tetragonal K₄IO₅ (I4)
functional: DFT (r2SCAN)
average electron effective mass: 4.10 m_0

monoclinic Mg₃AgAu (C2/m)
functional: DFT (r2SCAN)
lightness in the CIE L*a*b* color space: 93
colour parameter a*: -2
b* value: 3
C*: 3

Ni12InSb3 (P4/mmm)
functional: DFT (r2SCAN)
absorption cross section per particle volume (C_abs/V) for a small sphere immersed in water, 400 to 700 nm: 21 μm²/μm³
absorption cross section per particle volume (C_abs/V) for a small sphere immersed in water, 700 to 1350 nm: 3.1 μm²/μm³

monoclinic KCuScF₆ (C2)
functional: DFT (r2SCAN)
splitting between the top valence band and the next same-spin band: 0.91 eV
energy separation between the spin-up and spin-down valence-band maxima: 0.78 eV

non-crystalline GaGeTe (atomic ratio Ga:Ge:Te = 14:37:49)
functional: r2SCAN+rVV10
remark: a learned potential made the glass
gravimetric density: 5.404 g/cm3
Young's modulus (Y): 32.051 GPa
average coordination number: 3.167
mean bond length ⟨d⟩: 2.662 Å
energy of formation from the elements: -0.040 eV/atom

hexagonal V₄N₂AsSb (P6̄m2)
functional: DFT (PBEsol)
bulk resistivity at room temperature: 67.9 μΩ·cm

α-NaSbS₂, Sn substituting for Sb, in the growth that favours it most
functional: r2SCAN with HSE06 band edges
remark: further charges may be stable
midgap formation energy: 0.12 eV

rhombohedral As₂Te₂Se (R3̄m)
functional: GW (G₀W₀@r2SCAN)
calculated band gap E_g: 0.71 eV
expt.: As2Te2Se (amorphous): optical gap = 0.89 eV (optical absorption edge)

triclinic Ca₄ZrN₄ (P1̄), (22̄1) facet, Ca₄ZrN₄-terminated, with Ca₄ZrN₄ beneath, from the bulk band edges
functional: hybrid DFT (HSE06)
surface IP: 3.08 eV

triclinic InGa₃O₆ (P1̄), inner-shell 1s electrons of O atoms, reference: IrO2, in space group 136
functional: DFT (r2SCAN)
binding energy E_B (E_VBM = 0): 528.45 eV
core-level shift: -1.55 eV
initial-state core-level shift: -3.31 eV
final-state contribution to the CLS: 1.76 eV

monoclinic CrMo₂S₄ (C2/c)
functional: DFT (r2SCAN)
net spin moment: 0.57 Bohr magnetons per atom

tetragonal Co₂OsSi₄ (I4₁/a), (123) facet, no spin
functional: DFT (r2SCAN)
WF: 4.77 eV

tetragonal Os₄Ga₂Al₂Ge₃ (P4̄c2), (110) facet
functional: DFT (r2SCAN)
remark: may be polar
surface energy: 2.13 J m⁻²

monoclinic CaEu₂IrO₆ (P2₁/c)
functional: DFT (r2SCAN)
principal EFG component V_zz at the Ca site: -0.85 ×10²¹ V/m²
EFG asymmetry parameter η at the Ca site: 0.62
unsigned quadrupole coupling constant (QCC) of Ca: 0.835 MHz
highest Ca NQR frequency: 0.172 MHz

monoclinic Li₂CuO₂ (C2/m)
functional: DFT (r2SCAN)
single-crystal elastic constant C46: 7.1 GPa

trigonal TlBiCdCl₆ (P3̄1c)
functional: r2SCAN+rVV10
convex hull distance ΔE_hull: 31 meV atom⁻¹
cohesive energy: 2.85 eV/atom
volumetric mass density: 4.40 g/cm3
E_form (SOC): -1.215 eV/atom

tetragonal PtIn₂ (I4/mcm)
functional: vdW-DF-cx
remark: doubtful
density of states N(E) averaged over approximately E_F ± 0.2 eV: 0.378 states/eV per atom

monoclinic Gd₄Al₄O₁₁ (Pm)
functional: DFT (r2SCAN)
square root of the a-axis mean-square displacement of Gd at 298 K: 0.065 Å
b-axis RMS displacement of Gd at 298 K: 0.062 Å
rms displacement of Gd along c at 298 K: 0.067 Å
square root of the a-axis mean-square displacement of Al at 298 K: 0.056 Å
b-axis RMS displacement of Al at 298 K: 0.061 Å
rms displacement of Al along c at 298 K: 0.057 Å

SrTcO3 (Pnma)
functional: DFT (r2SCAN)
AFM ordering temperature (T_N): 793 K
mean-field transition temperature T_MF: 1060 K
θ_CW: -942 K
energy span of the magnon dispersion: 218 meV
spin-wave velocity along the fastest direction: 78 km/s
expt.: SrTcO3 (perovskite): Néel temperature = 1023 K

monoclinic K₂ScNpS₄ (P2/m)
functional: hybrid DFT (HSE06)
calculated minimum direct energy gap: 1.26 eV

SmTaO4 (P2/c), holes
functional: hybrid DFT (HSE06)
maximum power factor divided by relaxation time at 300 K: 6.9 ×10¹⁰ W/(m K² s)
maximum power factor divided by relaxation time at 600 K: 22 ×10¹⁰ W/(m K² s)
maximum power factor divided by relaxation time at 900 K: 35 ×10¹⁰ W/(m K² s)

triclinic C₂H₈Li₂N₁₀O₃ (P1̄), electrons as charge carriers
functional: HSE06 with spin–orbit coupling
remark: The electrons are so heavy that they may hop rather than move in bands, which the calculation assumes
thermoelectric power at 600 K and a carrier density of 1e+18 cm⁻³: -715 μV K⁻¹
thermoelectric power at 600 K and a carrier density of 1e+19 cm⁻³: -517 μV K⁻¹
thermoelectric power at 600 K and a carrier density of 1e+20 cm⁻³: -318 μV K⁻¹
thermoelectric power at 600 K and a carrier density of 1e+21 cm⁻³: -110 μV K⁻¹

Dy(OH)2Cl (P21/m)
functional: r2SCAN+rVV10 and r2SCAN
Fröhlich α (electrons): 3.35
E_b (electron polaron): 165 meV
polaron effective mass m*_p (electron): 2.0 m_0
Fröhlich electron-phonon coupling parameter for holes: 4.53
E_b (hole polaron): 229 meV
mean longitudinal optical phonon energy: 47 meV

orthorhombic La₃ScGa₂ (Ibam)
functional: DFT (r2SCAN)
fractional change in magnetic moment per fractional change in volume: 0.94
B: 45.2 GPa